compound & symmetry & theory & volume of the conventional unit cell [Å³] & number of atoms in the cell & volume per atom [Å³] \\
\hline
Ag2 Nb1 & P6/mmm & DFT-LDA & 48.61 & 3 & 16.20 \\